Simulation summary

r²SCAN+rVV10 gives Sn(SCN)2 [P-1] a vibrational entropy (50 K) of 33.6 J/(mol K), a vibrational entropy (100 K) of 79.1 J/(mol K), a vibrational entropy (200 K) of 147.7 J/(mol K), a vibrational entropy (298 K) of 196.7 J/(mol K), a vibrational entropy (600 K) of 296.1 J/(mol K) and a vibrational entropy (1000 K) of 376.6 J/(mol K).

DFT (r2SCAN) predicts that Pd4NiCo [No. 12] has an energy above hull of 32 meV/atom, a cohesive energy of 4.29 eV/atom, a states at Fermi level of 0.62 per eV per atom, an unenhanced Sommerfeld coefficient of 8.82 mJ/(mol K²) and a density of 10.83 g/cm³.

PET-MAD, harmonic, on a structure that the potential relaxed and DFT didn't gives NbY2O5 [No. 12] a ratio of the lowest phonon gap's upper edge to its lower (1 if there is no gap) by a learned potential of 1.01, a zero-point energy by a learned potential of 62.2 meV per atom and a vibrational entropy at 298 K by a learned potential of 153.6 J/(mol K).

PBEsol+DMFT predicts that the (10-10) surface of Rh5Co [P-3m1] (6.9 Å film) has an electronic heat capacity coefficient γ of 50.964 mJ/(mol K²).

r²SCAN+rVV10 predicts that ordered HgTe0.25Se0.5S0.25 [No. 121] has an energy above hull of 30 meV/atom, a cohesive energy of 1.94 eV/atom, a states at Fermi level of 0.006 per eV per atom, an unenhanced Sommerfeld coefficient of 0.028 mJ/(mol K²), a density of 7.90 g/cm³ and a formation energy with spin-orbit coupling of -0.211 eV/atom.

r²SCAN+rVV10 gives amorphous silicon boron phosphorus oxide (Si0.51B0.39P0.1O1.855) (remark: a learned potential made the glass) a vibrational entropy at 300 K of 1.68 k_B per atom and a zero-point energy of 114 meV/atom.

DFT (r2SCAN) predicts that Ta2ZrN4 [No. 63] has an energy above hull of 35 meV/atom, a cohesive energy of 7.27 eV/atom, a states at Fermi level of 0.43 per eV per atom, an unenhanced Sommerfeld coefficient of 7.14 mJ/(mol K²), a density of 10.8 g/cm³ and a formation energy with spin-orbit coupling of -1.441 eV/atom.

PBEsol+DMFT gives Ga6Cu4FeMn [No. 139] an electronic heat capacity coefficient γ of 28.60 mJ/(mol K²).

DFT (r2SCAN) predicts that Ga2Pt4ScY [No. 187] has an energy above hull of 20 meV/atom, a cohesive energy of 5.68 eV/atom, a states at Fermi level of 0.50 per eV per atom, an unenhanced Sommerfeld coefficient of 9.36 mJ/(mol K²), a density of 12.24 g/cm³ and a formation energy with spin-orbit coupling of -1.087 eV/atom.

DFT (r2SCAN) predicts that Ca5Y [Cm] has an energy above hull of 53 meV/atom, a cohesive energy of 2.37 eV/atom, a states at Fermi level of 0.70 per eV per atom, an unenhanced Sommerfeld coefficient of 9.96 mJ/(mol K²) and a density of 1.95 g/cm³.

PBEsol+DMFT gives Pd3V [No. 194] an electronic heat capacity coefficient γ of 27.704 mJ/(mol K²).

DFT (r2SCAN) gives Ca2CuO3 (dicalcium cuprate) [No. 71] a density at 300 K of 4.21 g/cm³, a static bulk modulus of 120 GPa, a bulk modulus at 0 K of 116 GPa, a bulk modulus at 300 K of 114 GPa, a heat capacity at constant pressure at 300 K of 126.6 J/(mol K) and a specific heat at 300 K of 0.661 J/(g K). When it is measured, the density is 4.28 g/cm³ (single crystal, directly measured density).

DFT (r2SCAN) gives IrCo2Fe [No. 123] an energy above hull of 86 meV/atom, a cohesive energy of 5.34 eV/atom, a states at Fermi level of 0.70 per eV per atom, an unenhanced Sommerfeld coefficient of 6.60 mJ/(mol K²), a density of 12.35 g/cm³ and a formation energy with spin-orbit coupling of -0.029 eV/atom.

DFT (r2SCAN) gives a-Zr-Si-N (29 at.% Si and 20 at.% N, balance Zr) (remark: a learned potential made the glass) a states at Fermi level of 0.42 per eV per atom and a bare Sommerfeld coefficient of 1.2 ×10⁻⁴ k_B/K per atom.

DFT (r2SCAN) predicts that GaMg2SbN4 [No. 31] has an isochoric heat capacity (50 K) of 14.4 J/(mol K), an isochoric heat capacity (100 K) of 48.0 J/(mol K), an isochoric heat capacity (200 K) of 105.6 J/(mol K), an isochoric heat capacity (298 K) of 141.6 J/(mol K), an isochoric heat capacity (600 K) of 181.6 J/(mol K) and an isochoric heat capacity (1000 K) of 192.8 J/(mol K).

DFT (r2SCAN) gives PtRh2Ni [No. 139] an energy above hull of 47 meV/atom, a cohesive energy of 5.32 eV/atom, a states at Fermi level of 1.30 per eV per atom, an unenhanced Sommerfeld coefficient of 12.28 mJ/(mol K²), a density of 14.12 g/cm³ and a formation energy with spin-orbit coupling of -0.023 eV/atom.

DFT (r2SCAN) predicts that Ga3Ni2Mn [No. 123] has an energy above hull of 75 meV/atom, a cohesive energy of 3.82 eV/atom, a states at Fermi level of 0.39 per eV per atom, an unenhanced Sommerfeld coefficient of 5.52 mJ/(mol K²) and a density of 8.36 g/cm³.

DFT (r2SCAN) predicts that NaS2 [I-42d] has a vibrational entropy (50 K) of 0.53 k_B per atom, a vibrational entropy (100 K) of 1.50 k_B per atom, a vibrational entropy (200 K) of 3.02 k_B per atom, a vibrational entropy (298 K) of 4.07 k_B per atom, a vibrational entropy (600 K) of 6.06 k_B per atom and a vibrational entropy (1000 K) of 7.57 k_B per atom. In experiments on it, the standard entropy is 20 cal/(mol K) (298 K).

DFT (r2SCAN) gives Ir3W2V [No. 47] an energy above hull of 25 meV/atom, a cohesive energy of 7.37 eV/atom, a states at Fermi level of 0.57 per eV per atom, an unenhanced Sommerfeld coefficient of 8.04 mJ/(mol K²), a density of 18.99 g/cm³ and a formation energy with spin-orbit coupling of -0.369 eV/atom.

DFT (r2SCAN) gives KOsF6 (potassium hexafluoroosmate(V)) [No. 148] a vibrational entropy (50 K) of 36.0 J/(mol K), a vibrational entropy (100 K) of 87.2 J/(mol K), a vibrational entropy (200 K) of 171.2 J/(mol K), a vibrational entropy (298 K) of 232.8 J/(mol K), a vibrational entropy (600 K) of 357.6 J/(mol K) and a vibrational entropy (1000 K) of 456.0 J/(mol K).

PBEsol+DMFT predicts that GaNiZr4N2 [No. 187] (biaxially strained by -0.75% in the (0001) plane) has an electronic heat capacity coefficient γ of 17.744 mJ/(mol K²).

DFT (r2SCAN) predicts that Pd6MnAs [No. 123] has an energy above hull of 105 meV/atom, a cohesive energy of 4.13 eV/atom, a states at Fermi level of 0.59 per eV per atom, an unenhanced Sommerfeld coefficient of 11.04 mJ/(mol K²) and a density of 10.66 g/cm³.

r²SCAN+rVV10 gives GdCBr [No. 12] an energy above hull of 0.0 meV/atom, a cohesive energy of 5.76 eV/atom, a states at Fermi level of 0.28 per eV per atom, an unenhanced Sommerfeld coefficient of 1.98 mJ/(mol K²) and a density of 6.23 g/cm³.

PBEsol+DMFT predicts that TaNbCo4Ga2 [P4/mmm] has an electronic heat capacity coefficient γ of 48.048 mJ/(mol K²).

DFT (r2SCAN) predicts that AlTeO3F [No. 14] has a vibrational entropy (50 K) of 5.4 J/(mol K), a vibrational entropy (100 K) of 22.8 J/(mol K), a vibrational entropy (200 K) of 65.4 J/(mol K), a vibrational entropy (298 K) of 103.8 J/(mol K), a vibrational entropy (600 K) of 191.4 J/(mol K) and a vibrational entropy (1000 K) of 263.4 J/(mol K).

DFT (r2SCAN) predicts that Al4ScLa [No. 166] has an energy above hull of 54 meV/atom, a cohesive energy of 4.20 eV/atom, a states at Fermi level of 0.66 per eV per atom, an unenhanced Sommerfeld coefficient of 9.36 mJ/(mol K²) and a density of 3.96 g/cm³.

PBEsol+DMFT predicts that ordered Ba0.5Sr0.5CoGaSn2 [No. 38] has an electronic heat capacity coefficient γ of 10.715 mJ/(mol K²).

DFT (r2SCAN) predicts that AlNi14V [No. 123] has an energy above hull of 34 meV/atom, a cohesive energy of 4.73 eV/atom, a states at Fermi level of 1.08 per eV per atom, an unenhanced Sommerfeld coefficient of 40.8 mJ/(mol K²) and a density of 8.70 g/cm³.

PBEsol+DMFT predicts that AuZnTi [No. 107] has an electronic heat capacity coefficient γ of 12.504 mJ/(mol K²).

DFT (r2SCAN) gives SrRh3B2 [P6/mmm] an energy above hull of 0.0 meV/atom, a cohesive energy of 5.69 eV/atom, a states at Fermi level of 0.21 per eV per atom, an unenhanced Sommerfeld coefficient of 2.88 mJ/(mol K²) and a density of 8.58 g/cm³.

PBEsol+DMFT predicts that Cu6Ni6Ag2Co [No. 42] (under 6 GPa pressure) has an electronic heat capacity coefficient γ of 157.9 mJ/(mol K²).

DFT (r2SCAN) gives UNd3O6Cl3 [No. 176] an isochoric heat capacity (50 K) of 69 J/(mol K), an isochoric heat capacity (100 K) of 151 J/(mol K), an isochoric heat capacity (200 K) of 238 J/(mol K), an isochoric heat capacity (298 K) of 276 J/(mol K), an isochoric heat capacity (600 K) of 311 J/(mol K) and an isochoric heat capacity (1000 K) of 318 J/(mol K).